First-principles data

Within r2SCAN, NiPdTe3 (Pm) is found to have an electric field gradient (EFG) V$_{zz}$ at nickel nuclei of 0.91 ×10²¹ V/m², a (V$_{xx}$ − V$_{yy}$)/V$_{zz}$ at the Ni site of 0.57, a magnitude of the Ni quadrupole coupling constant of 3.57 MHz, a highest nuclear quadrupole resonance frequency of nickel of 1.88 MHz, an electric field gradient (EFG) V$_{zz}$ at palladium nuclei of -1.24 ×10²¹ V/m² and a (V$_{xx}$ − V$_{yy}$)/V$_{zz}$ at the Pd site of 0.64.

Within r2SCAN, Pt$_{2}$MnAl intermetallic (P4/mmm, no. 123) is found to have an electric field gradient (EFG) V$_{zz}$ at manganese nuclei of -1.51 ×10²¹ V/m², a (V$_{xx}$ − V$_{yy}$)/V$_{zz}$ at the Mn site of 0.00, a magnitude of the Mn quadrupole coupling constant of 12.0 MHz, a highest nuclear quadrupole resonance frequency of manganese of 3.61 MHz, an electric field gradient (EFG) V$_{zz}$ at aluminum nuclei of -0.78 ×10²¹ V/m² and a (V$_{xx}$ − V$_{yy}$)/V$_{zz}$ at the Al site of 0.00.

Within r2SCAN, ZrPN3 (C2/c) is found to have an electric field gradient (EFG) V$_{zz}$ at phosphorus nuclei of -4.84 ×10²¹ V/m² and a (V$_{xx}$ − V$_{yy}$)/V$_{zz}$ at the P site of 0.49.

the lanthanum copper titanium oxide La$_{2}$CuTi$_{3}$O$_{10}$ (I-4m2, no. 119) was studied in r²SCAN+U, where its electric field gradient (EFG) V$_{zz}$ at lanthanum nuclei equals -3.38 ×10²¹ V/m², its (V$_{xx}$ − V$_{yy}$)/V$_{zz}$ at the La site equals 0.21, its magnitude of the La quadrupole coupling constant equals 16.8 MHz, its highest nuclear quadrupole resonance frequency of lanthanum equals 3.59 MHz, its electric field gradient (EFG) V$_{zz}$ at copper nuclei equals -16.8 ×10²¹ V/m² and its (V$_{xx}$ − V$_{yy}$)/V$_{zz}$ at the Cu site equals 0.00.